{"formula": "hexagonal LaCmBr6", "sg": "P-6", "xc": "PBEsol", "maximum site-projected spin moment [μ_B]": 6.729}
{"formula": "ZrSn2Se4", "sg": "Pbam", "case": "at 300 K", "xc": "r2SCAN+rVV10", "ω at 50% κ_ph accumulation (100 nm grains) [cm-1]": 48, "ω at 90% κ_ph accumulation (100 nm grains) [cm-1]": 133}